DFT results

cubic LaTi2Al20 (space group Fd-3m) | PBE0 | volume of the unit cell 3156 Å³ | number of formula units Z 8
rhombohedral BeCd4S5 (space group R3m) | r2SCAN | volume of the unit cell (hexagonal axes) 697.5 Å³ | number of atoms in the cell 30